DFT-r2SCAN predicts that Y3RhO6 (No. 148) has a unit cell volume (hexagonal axes) of 819.6 Å³ and a number of formula units Z of 6.

r2SCAN+rVV10 gives PbCdCl6 (No. 149) a unit-cell volume of 220.2 Å³, a number of atoms in the cell of 8 and a volume per atom of 27.53 Å³.

DFT-r2SCAN gives CrB-type ZrAl (Cmcm) a unit cell volume (Z = 4) of 157.0 Å³.

DFT-r2SCAN gives Rb3CdPb4 (No. 59) a cell volume V (16 atoms) of 684.8 Å³ and a volume per atom of 42.80 Å³.

DFT-PBE predicts that OsPtBe2 (Fm-3m) has a unit-cell volume of 179.4 Å³ and a number of formula units Z of 4.

r2SCAN+U gives Mn2O3(OH) (Pm) a cell volume V of 62.86 Å³ and a number of atoms in the cell of 7.

DFT-r2SCAN predicts that In2Mo5O10 (C2/m) has a unit cell volume (Z = 2) of 391.0 Å³ and a volume per atom of 11.50 Å³.

MACE-MPA-0 (machine-learned potential) predicts that Pd2B (Pnnm) has a conventional cell volume (6 atoms) of 78.62 Å³.